First-principles data

ZnPtTe<sub>4</sub> (space group P2/m, monoclinic) was studied in r2SCAN+D4, where its mass density equals 8.48 g/cm³, its energy above the lowest-energy combination of other phases equals 116 meV atom⁻¹ and its density of states at the Fermi level equals 0.39 per eV per atom.
Fe<sub>0.65</sub>B<sub>0.28</sub>Ti<sub>0.07</sub> metallic glass was studied in DFT (r2SCAN) (remark: a learned potential made the glass), where its ρ equals 6.948 g/cm³ and its energy of formation from the elements equals -0.078 eV/atom.
a-Ti<sub>0.61</sub>Al<sub>0.39</sub>O<sub>1.8</sub> was studied in r2SCAN+rVV10 (remark: a learned potential made the glass), where its ρ equals 3.73 g/cm³.
a-S<sub>0.74</sub>Ga<sub>0.26</sub> was studied in r2SCAN+rVV10 (remark: a learned potential made the glass), where its ρ equals 2.795 g/cm³, its Young's modulus E equals 21.366 GPa, its average coordination number equals 2.740, its average bond distance equals 2.248 Å and its energy of formation from the elements equals -0.360 eV/atom.